Calculated properties

With DFT-r2SCAN, we obtain for LaScAl2O6 in R32 a cell volume (hexagonal axes) of 307.7 Å³, a number of formula units Z of 3 and a volume per atom of 10.26 Å³.
Calculations on In$_6$Ni$_4$Y in I-42m, no. 121 with DFT-r2SCAN yield a cell volume of 418.4 Å³ and a number of formula units Z of 2.
With DFT-PBEsol, we obtain for CdCaK$_2$P$_2$ in P-4m2, no. 115 a cell volume (Z = 1) of 161.9 Å³.
With DFT-HSE06, we obtain for ZnCu$_2$Br$_2$I$_2$ in P1, no. 1 a unit cell volume (7 atoms) of 206.5 Å³.
With r2SCANh, we obtain for LuSI in Pmmn a unit cell volume (6 atoms) of 205.0 Å³.
Calculations on CuF in F-43m with HSE06+D3 yield a unit cell volume of 111.3 Å³, a number of atoms in the cell of 8 and a volume per atom of 13.91 Å³.
With DFT-PBEsol, we obtain for MgIrCuGa in F-43m a conventional cell volume (16 atoms) of 223.0 Å³.
Calculations on chalcopyrite CdGeAs$_2$ with MACE-MPA-0 (machine-learned potential) yield a unit cell volume (Z = 4) of 421.4 Å³.
Calculations on LuPaIr2 in Cm with DFT-r2SCAN yield a unit cell volume (Z = 4) of 325.9 Å³ and a volume per atom of 20.37 Å³.
With DFT-PBEsol, we obtain for CuCo$_3$V$_2$ in Amm2, no. 38 a unit cell volume (Z = 2) of 134.4 Å³ and a volume per atom of 11.20 Å³.
Calculations on Ta2AlGaB2 in Pm with DFT (LDA) yield a volume of the conventional unit cell of 72.62 Å³, a number of formula units Z of 1 and a volume per atom of 12.10 Å³.
With DFT-r2SCAN, we obtain for Rb3MnRh2Hf4O14 in P-1 a unit-cell volume of 399.6 Å³, a number of formula units Z of 1 and a volume per atom of 16.65 Å³.
Calculations on Rb2K2ZnP2 in R-3m with DFT-r2SCAN yield a conventional cell volume (hexagonal axes) of 761.4 Å³, a number of formula units Z of 3 and a volume per atom of 36.26 Å³.
With DFT-r2SCAN, we obtain for AlSc$_6$As$_2$Se$_3$ in C2/m, no. 12 a volume of the unit cell of 500.4 Å³ and a number of atoms in the cell of 24.
With DFT-HSE06, we obtain for PdRb$_2$Se$_2$ in Immm, no. 71 a cell volume V of 298.4 Å³ and a number of formula units Z of 2.
With DFT-HSE06, we obtain for OsP$_4$ in C222$_1$, no. 20 a volume of the unit cell of 308.1 Å³ and a number of atoms in the cell of 20.
With DFT-PBE, we obtain for Au$_3$Sr$_2$Ge$_5$ in Ibam, no. 72 a unit cell volume of 892.4 Å³ and a number of atoms in the cell of 40.
Calculations on FeIr8 in I4/mmm with DFT-r2SCAN yield a unit cell volume of 252.2 Å³ and a number of formula units Z of 2.
With DFT-PBE, we obtain for AgTlOF$_2$ in Pnma, no. 62 a unit cell volume of 313.8 Å³ and a number of formula units Z of 4.
With HISS, we obtain for MnPd2Pt in P4/mmm a cell volume of 60.39 Å³ and a number of formula units Z of 1.
Calculations on PtSn$_2$S$_6$ in C2/m, no. 12 with rev-vdW-DF2 yield a conventional cell volume of 387.7 Å³ and a number of atoms in the cell of 18.
Calculations on PtRh in R-3m, no. 166 with DFT-r2SCAN yield a cell volume V (hexagonal axes) of 87.06 Å³ and a number of atoms in the cell of 6.
Calculations on SiSn in P6$_3$mc, no. 186 with DFT-PBEsol yield a unit cell volume (4 atoms) of 107.4 Å³ and a volume per atom of 26.86 Å³.
With DFT-PBEsol, we obtain for Ti3Cr3C4 in P3m1 a unit cell volume (Z = 1) of 107.1 Å³ and a volume per atom of 10.71 Å³.